DFT results

Formula & Symmetry & System & Method & Result & measured \\
\hline
Al2Se5 & I4/m & +2% [100] uniaxial strain, lateral dimensions fixed & GGA-PBEsol & lowest zone-center optical phonon frequency (negative if imaginary) 97.67 cm^-1; mean electronic dielectric constant ε∞ 9.892; directionally averaged long-wavelength refractive index 3.145 & - \\
beta′-molybdenum(VI) oxide & - & under biaxial strain of +2% in the (001) plane, other dimensions fixed & r²SCAN & lowest zone-center optical phonon frequency (negative if imaginary) -91.45 cm^-1; mean electronic dielectric constant ε∞ 5.277; directionally averaged long-wavelength refractive index 2.297 & unstrained MoO3 (Pnma): electronic permittivity 5.31, refractive index 2.3 \\
NbIr & P4/mmm & -0.5% uniaxial deformation along [100] & LDA & lowest zone-center optical phonon frequency (negative if imaginary) 150.8 cm^-1 & - \\
PbSn2Se2Te & P3m1 & - & PET-OMAD-S (machine-learned potential) & lowest zone-center optical phonon frequency (negative if imaginary) 32.30 cm^-1 & - \\